According to SCAN+rVV10, monoclinic MnMg<sub>2</sub>I<sub>4</sub>Br<sub>2</sub> [C2/m] has a unit cell volume (18 atoms) of 574.6 Å³.
According to r2SCAN, tetragonal ScSbO<sub>4</sub> [I4<sub>1</sub>md] has a volume of the conventional unit cell (Z = 4) of 284.4 Å³.
At the r2SCAN level, cubic CuAuYMg [F-43m] shows a volume of the conventional unit cell of 310.4 Å³ and a number of formula units Z of 4.
According to GFN1-xTB (tight binding), monoclinic YGa<sub>3</sub>N<sub>4</sub> [Cm] (remark: doubtful: it relaxed to a cell whose proportions differ from the given one's by over 8%) has a cell volume (Z = 2) of 182.4 Å³.
According to r2SCAN, Na2CaGeCl6 [R3] has a volume of the conventional unit cell (hexagonal axes, 30 atoms) of 770.8 Å³.
According to LDA, trigonal Sn<sub>3</sub>HfS<sub>3</sub>Se<sub>5</sub> [P3m1] has a unit cell volume of 280.5 Å³, a number of formula units Z of 1 and a volume per atom of 23.37 Å³.
According to PET-OMat-S+D3(BJ) (machine-learned potential), monoclinic ZrHfS<sub>4</sub> [P2/m] has a unit cell volume of 130.0 Å³ and a number of formula units Z of 1.
At the r2SCAN level, orthorhombic Na<sub>3</sub>La<sub>2</sub>B<sub>3</sub>O<sub>9</sub> [Amm2] shows a cell volume V (34 atoms) of 424.7 Å³.
According to r2SCAN, orthorhombic Sc<sub>3</sub>CS<sub>2</sub> [Immm] has a cell volume of 193.1 Å³ and a number of atoms in the cell of 12.
At the r2SCAN level, alpha-AuTi shows a conventional cell volume (4 atoms) of 67.32 Å³.
According to PBEsol, GaAl2As3 [P3m1] has a unit cell volume of 137.2 Å³ and a number of atoms in the cell of 6.
At the r2SCAN level, hexagonal Fe<sub>3</sub>Ti<sub>2</sub>Si [P6<sub>3</sub>/mmc] shows a volume of the unit cell (Z = 2) of 154.8 Å³.
At the r2SCAN level, triclinic Fe<sub>2</sub>N [P-1] shows a cell volume (12 atoms) of 122.6 Å³.
At the r2SCAN level, tetragonal BiRb<sub>2</sub>OF<sub>5</sub> [I4mm] shows a volume of the unit cell of 355.7 Å³, a number of atoms in the cell of 18 and a volume per atom of 19.76 Å³.
At the r2SCAN level, tetragonal ZrAl<sub>2</sub>CaO<sub>6</sub> [P4/mmm] shows a volume of the conventional unit cell of 97.21 Å³ and a number of atoms in the cell of 10.
According to r2SCAN, Ti4AuGeC2 [P-6m2] has a conventional cell volume of 108.6 Å³ and a number of formula units Z of 1.
According to r2SCAN, rhombohedral Mg<sub>3</sub>CdO<sub>4</sub> [R-3m] has a volume of the conventional unit cell (hexagonal axes) of 245.5 Å³ and a number of formula units Z of 3.
At the r2SCAN level, Ag2HgI4 [P-42m] shows a conventional cell volume of 269.1 Å³ and a number of formula units Z of 1.
At the r2SCAN+rVV10 level, tetragonal CsN3 [I4/mcm] shows a cell volume V (16 atoms) of 335.4 Å³.
At the r2SCAN level, tetragonal Al<sub>2</sub>ZnMo [I4/mmm] shows a conventional cell volume of 117.0 Å³ and a number of formula units Z of 2.
According to r2SCAN, orthorhombic GaBe<sub>2</sub>Ge<sub>2</sub>N<sub>5</sub> [C222<sub>1</sub>] has a volume of the conventional unit cell (Z = 4) of 385.2 Å³.
At the r2SCAN level, tetragonal Al<sub>2</sub>NP [P-4m2] shows a volume of the conventional unit cell of 59.03 Å³ and a number of formula units Z of 1.
At the optB88-vdW level, rock-salt UN shows a volume of the unit cell (8 atoms) of 116.2 Å³ and a volume per atom of 14.52 Å³.
According to r2SCAN, orthorhombic Zn₃SSeTe [Imm2, orthorhombic] has a unit cell volume (12 atoms) of 281.3 Å³ and a volume per atom of 23.44 Å³.
At the r2SCAN level, cubic RuMoNb<sub>2</sub> [Fm-3m] shows a unit-cell volume of 258.9 Å³, a number of atoms in the cell of 16 and a volume per atom of 16.18 Å³.
At the r2SCAN+rVV10 level, NbCoGe [P4/nmm] shows a conventional cell volume of 84.00 Å³ and a number of atoms in the cell of 6.
According to PBE, B1 PbSe has a unit cell volume of 239.3 Å³, a number of formula units Z of 4 and a volume per atom of 29.91 Å³.
At the LDA level, Sr2SSe [R-3m] shows a unit cell volume (hexagonal axes) of 327.7 Å³ and a number of atoms in the cell of 12.
According to PBE+U, trigonal Sn<sub>3</sub>NiSr<sub>5</sub>O<sub>12</sub> [P31m] has a volume of the unit cell of 310.0 Å³ and a number of formula units Z of 1.
According to MACE-MPA-0 (machine-learned potential), tetragonal SnS [I4/m] has a unit-cell volume of 508.9 Å³, a number of atoms in the cell of 16 and a volume per atom of 31.81 Å³.
According to r2SCAN, orthorhombic TiCrNaO<sub>4</sub> [Pmmn] has a unit cell volume (Z = 4) of 334.9 Å³.
According to OFR2, Mo2WAl [P4/mmm] has a cell volume V (Z = 1) of 61.26 Å³.